Calculated properties

Formula; Space group; Theory; Result
orthorhombic Ag₃Sn; -; GGA-PBEsol; "cell volume 145.3 Å³; number of formula units Z 2"
rhombohedral LiCuF₂; R-3m, No. 166; r2SCAN+rVV10; cell volume (hexagonal axes, 12 atoms) 121.7 Å³
orthorhombic HgTe; C222, No. 21; r²SCAN; "cell volume 381.1 Å³; number of atoms in the cell 12; volume per atom 31.75 Å³"
cubic ordered In₀.₂₅Ga₀.₇₅Sb; Pm-3m, No. 221; GGA-PBEsol; "cell volume 194.6 Å³; number of atoms in the cell 8"
trigonal Cs₂PtC₂; P-3m1, No. 164; r²SCAN; cell volume (Z = 1) 146.3 Å³
rhombohedral KErTe₂; R-3m, No. 166; PET-OMat-S (machine-learned potential); "cell volume (hexagonal axes, Z = 3) 427.8 Å³; volume per atom 35.65 Å³"
tetragonal FrLi(N₃)₂; I-42d, No. 122; r2SCAN+rVV10; cell volume (32 atoms) 605.8 Å³
orthorhombic NbPd; Pmma, No. 51; GGA-PBEsol; cell volume (Z = 2) 63.19 Å³
hexagonal CeCuSi; P6₃/mmc, No. 194; GGA-PBEsol; cell volume (Z = 2) 114.3 Å³
orthorhombic Cr₅Ge; Cmmm, No. 65; r²SCAN; "cell volume 139.1 Å³; number of atoms in the cell 12; volume per atom 11.60 Å³"
CsRbK2Pd2Te4; C2; r²SCAN; "cell volume 706.9 Å³; number of formula units Z 2"
monoclinic Sr₉La₆Al₆Re₂Tc₂O₃₅; C2/m, No. 12; r²SCAN; cell volume (Z = 2) 1504 Å³
Nb5Ge3; I4/mcm; r2SCAN-L; "cell volume 535.0 Å³; number of atoms in the cell 32"
monoclinic Mg₂GaGe; P2₁/m, No. 11; PET-MAD-S 1.6 (machine-learned potential); cell volume (Z = 2) 156.9 Å³
rhombohedral Mg₆ZnSe₇; R-3m, No. 166; SevenNet-0 (machine-learned potential); cell volume (hexagonal axes, Z = 3) 871.2 Å³
tetragonal Ba₂CuReO₆; I4mm, No. 107; r²SCAN; cell volume (Z = 2) 273.4 Å³